Calculated properties

## Zn4Sc5La (space group P4/mmm, #123)
DFT-r2SCAN results
hyperbolic window width: 0.00 eV
mean imaginary part of the interband dielectric function from 800 to 2500 nm: 24